First-principles data

Compound & Symmetry & Method & Result \\
\hline
TiAsTe & C2/m & HSE06 & unit-cell volume (12 atoms) 236.8 Å³ \\
B2 CsBr & - & PBE & unit-cell volume (2 atoms) 84.47 Å³ \\
Hf$_2$AlSi$_2$ & C2/m & r2SCAN+SOC & unit-cell volume 165.6 Å³; number of atoms in the cell 10 \\
BaIBr & Pnma & PBE & unit-cell volume 461.4 Å³; number of formula units Z 4 \\
Er & P63/mmc & BEEF-vdW & unit-cell volume (2 atoms) 72.03 Å³ \\
CH4 & I-43m & vdW-DF & unit-cell volume 106.0 Å³; number of atoms in the cell 10 \\
RbTlIn$_2$Se$_2$ & P$\bar{1}$ & PBEsol & unit-cell volume (Z = 2) 362.8 Å³; volume per atom 30.24 Å³ \\
CdIn4As4S & R3m & PBEsol & unit-cell volume (hexagonal axes) 827.3 Å³; number of atoms in the cell 30; volume per atom 27.58 Å³ \\
Ca$_2$SBr$_2$ & R$\bar{3}$m & r2SCAN+rVV10 & unit-cell volume (hexagonal axes) 420.8 Å³; number of formula units Z 3 \\
MgScCu2 & Fm-3m & PET-OMAD-S (machine-learned potential) & unit-cell volume 250.6 Å³; number of atoms in the cell 16; volume per atom 15.66 Å³ \\
Pb2YbCl6 & C2/m & r2SCAN & unit-cell volume 522.0 Å³; number of atoms in the cell 18; volume per atom 29.00 Å³ \\
Mg$_3$BiSb & P3m1 & r2SCAN & unit-cell volume 135.1 Å³; number of formula units Z 1; volume per atom 27.02 Å³ \\